{"formula": "half-Heusler YNiSb", "xc": "DFT-PBEsol", "volume of the conventional unit cell [Å³]": 245.7, "number of formula units Z": 4, "volume per atom [Å³]": 20.47}
{"formula": "rhombohedral La4Hf3O12", "sg": "R-3", "xc": "MACE-MPA-0 (machine-learned potential)", "cell volume (hexagonal axes) [Å³]": 785.5, "number of atoms in the cell": 57}
{"formula": "CdLa2MnO6", "sg": "R-3", "xc": "optPBE-vdW", "unit cell volume (hexagonal axes) [Å³]": 400.4, "number of formula units Z": 3}
{"formula": "1T-SnSe2", "sg": "P-3m1", "xc": "DFT (LDA)", "volume of the conventional unit cell (Z = 1) [Å³]": 73.40}